Ti3GeO8 [C222]
functional: DD-RSH-CAM with spin-orbit coupling
calculated Eg^dir − Eg (DD-RSH-CAM): 0.00 eV